DFT results

At the r²SCAN level, BaSr2Y6O12 (space group P-6) (remark: without LO-TO splitting) shows a highest-frequency Γ mode without LO–TO splitting of 603 cm^-1.